{"compound": "ordered HfGe0.5Si0.5O4", "space_group": "I-4", "method": "DFT-r2SCAN", "cell volume (24 atoms) [Å³]": 239.5, "volume per atom [Å³]": 9.978}